Crystal  Space group  Theory  Result
Al2AuNaSe4  I-4, tetragonal  r2SCAN meta-GGA  volume of the unit cell (Z = 2) 403.6 Å³
MoSe8Zr  P422, tetragonal  SevenNet-l3i5 (machine-learned potential)  volume of the unit cell (Z = 1) 239.1 Å³; volume per atom 23.91 Å³
As3PY4  Pm-3m, cubic  PET-OMat-S (machine-learned potential)  volume of the unit cell 194.2 Å³; number of formula units Z 1; volume per atom 24.28 Å³
δ-WN  P-6m2  DFT (PBE)  volume of the unit cell 20.70 Å³; number of formula units Z 1
H4HgSi  P21/m, monoclinic  r2SCAN+D4  volume of the unit cell 183.1 Å³; number of atoms in the cell 12
HfTa2W3  P-3m1  r2SCAN+SOC  volume of the unit cell (Z = 1) 103.4 Å³; volume per atom 17.23 Å³
IrNa4Rh3Se8  R-3m, rhombohedral  r2SCAN meta-GGA  volume of the unit cell (hexagonal axes) 979.2 Å³; number of atoms in the cell 48; volume per atom 20.40 Å³
Br2SZn  P2, monoclinic  r2SCAN meta-GGA  volume of the unit cell (32 atoms) 1087 Å³
NiRu  P3m1, trigonal  MACE-MPA-0 (machine-learned potential)  volume of the unit cell (Z = 4) 100.6 Å³
ordered Cs3Ga2W1.5Mo1.5Te7  Cm, monoclinic  r2SCAN+rVV10  volume of the unit cell (60 atoms) 2086 Å³
NiRhAl2  Pmma  r2SCAN meta-GGA  volume of the unit cell (Z = 2) 100.4 Å³; volume per atom 12.55 Å³
FH6NaO6Se  R3, rhombohedral  SevenNet-0 (machine-learned potential)  volume of the unit cell (hexagonal axes, Z = 3) 408.0 Å³
Mg3Rh3Ge  R-3m  r2SCAN meta-GGA  volume of the unit cell (hexagonal axes, Z = 3) 335.1 Å³
AlCa4Zn  P4/mmm, tetragonal  DFT-LDA  volume of the unit cell (Z = 1) 167.7 Å³
AuGa4Ir3Sr2  P-4m2, tetragonal  r2SCAN meta-GGA  volume of the unit cell (10 atoms) 194.2 Å³
As2Ga2InSb  Cm, monoclinic  PBE0+SOC  volume of the unit cell 641.7 Å³; number of formula units Z 4; volume per atom 26.74 Å³